First-principles data

Compound & Space group & Method & Unit cell volume [Å³] & Number of formula units Z & Volume per atom [Å³] \\
\hline
Cs$_2$LiInBr$_6$ & #123 & revPBE+D3(BJ) & 341.7 & 1 & 34.17 \\